Simulation summary

We ran r2SCAN on Mn<sub>2</sub>FeC [#14] and found that its total spin moment is 2.03 μB/formula unit. We ran r2SCAN on EuPtTiTe<sub>5</sub> [#11] (remark: the magnetic order is undecided) and found that its total spin moment is 7.01 μB/formula unit. We ran r2SCAN on Sr<sub>4</sub>CaSi<sub>2</sub> [#55] and found that its total spin moment is 0.00 μB/formula unit. When Cr<sub>2</sub>PaWO<sub>8</sub> [#3] is calculated with r2SCAN, the total spin moment is 0.00 μB/formula unit. We ran OFR2 on ScTiCo<sub>8</sub>Au<sub>2</sub> [#115] (remark: doubtful; another spin order may be lower) and found that its total spin moment is 10.62 μB/formula unit. We ran r²SCAN-L on FePdNi<sub>3</sub> [#2] and found that its total spin moment is 5.19 μB/formula unit. We ran r²SCAN+rVV10 on SbCNS<sub>3</sub>F<sub>6</sub> [#2] and found that its total spin moment is 0.00 μB/formula unit. We ran r2SCAN on La<sub>2</sub>TaVO<sub>6</sub> [#14] and found that its total spin moment is 2.0 μB/formula unit. We ran r²SCAN+SOC on Co<sub>2</sub>Pt<sub>7</sub> [#162] and found that its total spin moment is 6.25 μB/formula unit. We ran r2SCAN on YNi<sub>4</sub>Zn [#216] and found that its total spin moment is 0.00 μB/formula unit. We ran optB86b-vdW on PbHgF<sub>4</sub> [#141] and found that its total spin moment is 0.00 μB/formula unit. We ran r2SCAN on PbGeTeO<sub>6</sub> [#149] and found that its total spin moment is 0.00 μB/formula unit. We ran PBEsol on Co<sub>3</sub>Pb [#63] (remark: another spin order may be lower) and found that its total spin moment is 3.40 μB/formula unit. We ran PBE on Zr3Mn8Al [P3m1] (remark: other calculations of this phase find no net moment) and found that its total spin moment is 2.19 μB/formula unit. When PtGeAs [#61] is calculated with r²SCAN+rVV10, the total spin moment is 0.00 μB/formula unit. We ran r2SCAN on CaHoNi<sub>2</sub>As<sub>2</sub> [#194] (remark: 4f moments left out) and found that its total spin moment is 0.00 μB/formula unit.